Hf4ZrTi3 (Pmm2) / r²SCAN / net moment: 0.63 μB/formula unit
WMn (P4/mmm) / PBE / net moment: 0.00 μB/formula unit
LiMgGe (F-43m) / r²SCAN / net moment: 0.00 μB/formula unit
SbSnTe (P3m1, trigonal) / PBEsol / net moment: 0.00 μB/formula unit
AgN2O6Rb (C2, monoclinic) / r²SCAN / net moment: 0.00 μB/formula unit
Cl4Na2V (Cmmm, orthorhombic) / r2SCAN+U (remark: the magnetic order is undecided) / net moment: 3.00 μB/formula unit
KSSeTi (Pmm2, orthorhombic) / PBEsol (remark: another spin order may be lower) / net moment: 0.95 μB/formula unit
K3PuSb2Te6 (C2/m) / r2SCAN+rVV10 / net moment: 0.00 μB/formula unit
Lu2SrTe4 (Pnma, orthorhombic) / r²SCAN / net moment: 0.00 μB/formula unit
CsSe2Sm (R-3m, rhombohedral) / PBEsol+SOC (remark: other calculations of this phase find no net moment) / net moment: 4.98 μB/formula unit
Ag2CoCu (P2/m, monoclinic) / optB88-vdW (remark: another spin order may be lower) / net moment: 1.39 μB/formula unit
FeIr2Ni (C2/m, monoclinic) / r²SCAN / net moment: 0.00 μB/formula unit
AsHfSe (Immm, orthorhombic) / r²SCAN / net moment: 0.00 μB/formula unit
Cr2NRh (R3m, rhombohedral) / r²SCAN / net moment: 0.00 μB/formula unit
LiPbSn2 (P4/mmm, tetragonal) / r²SCAN / net moment: 0.00 μB/formula unit
AlNi2Pd (P4/mmm, tetragonal) / PBEsol (remark: another spin order may be lower) / net moment: 0.64 μB/formula unit
Na2NiO2 (R-3m, rhombohedral) / r2SCAN+rVV10 (remark: another spin order may be lower) / net moment: 1.55 μB/formula unit
MgNTi3 (Pm-3m, cubic) / r²SCAN / net moment: 0.00 μB/formula unit
MnFePtNi9 (P4mm) / PBE (remark: another spin order may be lower) / net moment: 12.09 μB/formula unit
chalcopyrite CdGeP2 (I-42d) / r²SCAN / net moment: 0.00 μB/formula unit
Co2GeNi2Pb (P4mm, tetragonal) / AM05 (remark: another spin order may be lower) / net moment: 1.20 μB/formula unit
BaHf(PO4)2 (C2/m) / HSE06 / net moment: 0.00 μB/formula unit
MgAuAl2 (Cmcm) / r²SCAN / net moment: 0.00 μB/formula unit
Co3Fe5Mn2 (P4/mmm, tetragonal) / PBEsol (remark: another spin order may be lower) / net moment: 19.47 μB/formula unit
zinc-blende NY / r²SCAN / net moment: 0.00 μB/formula unit
Ga2V5Zn2 (C2/m, monoclinic) / r²SCAN / net moment: 0.00 μB/formula unit
CoO9Sb2Sr3 (Immm, orthorhombic) / PBE+U / net moment: 0.00 μB/formula unit
MnNd2O6Pd (P2_1/c, monoclinic) / r2SCAN+U (remark: 4f moments left out) / net moment: 0.00 μB/formula unit
AgAlAsFO4 (Pnna, orthorhombic) / r2SCAN+rVV10 / net moment: 0.00 μB/formula unit
CsPt2Se3 (R-3m, rhombohedral) / r2SCAN+rVV10 / net moment: 0.00 μB/formula unit
VPd6Au2 (C2/m) / PBEsol (remark: another spin order may be lower) / net moment: 0.77 μB/formula unit
B20 MnSi / r²SCAN / net moment: 1.96 μB/formula unit